We ran r²SCAN on GaPtTi [P6$_3$/mmc] and found that its bare Drude plasma energy is 3.59 eV, its lowest unscreened intraband plasma energy over electric-field directions is 3.50 eV, its LSPR quality factor −ε′/ε″ (λ = 633 nm) is 0.02, its solar absorptivity of the opaque material is 42 %, its T$_{lum}$ (film thickness 10 nm) is 26 % and its average imaginary part of the interband relative permittivity (800–2500 nm) is 36.